Calculated properties

| Compound | Symmetry | Case | Method | PL band width W(300 K) for hole capture by the 0 state [eV] |
|---|---|---|---|---|
| Cu2HfTe2Se | C2/m | Hf on Cu's site, site 4i at 0.05 0 0.16 | r²SCAN with HSE06 band edges | 0.20 |